First-principles data

4H-Ge in P63/mmc | HSE12s | unit-cell volume 183.1 Å³ | number of atoms in the cell 8 | volume per atom 22.88 Å³
PbZnPAs in No. 24 | PBE | unit-cell volume 418.4 Å³ | number of formula units Z 4 | volume per atom 26.15 Å³
Na3TeO3F3 in No. 146 | PBEsol | unit-cell volume (hexagonal axes, Z = 3) 407.3 Å³
SnAgY in No. 187 | PBEsol | unit-cell volume 137.4 Å³ | number of formula units Z 2 | volume per atom 22.90 Å³
AlRhIrMg in No. 216 | HSE06 | unit-cell volume (Z = 4) 219.7 Å³
GaS in No. 38 | rev-vdW-DF2 | unit-cell volume 347.6 Å³ | number of formula units Z 8
GaSiTe2 in No. 156 | r2SCAN+D4 | unit-cell volume 117.0 Å³ | number of formula units Z 1 | volume per atom 29.24 Å³
Ca5Ga4Sn in P4/mmm | r2SCAN+rVV10 | unit-cell volume 247.0 Å³ | number of atoms in the cell 10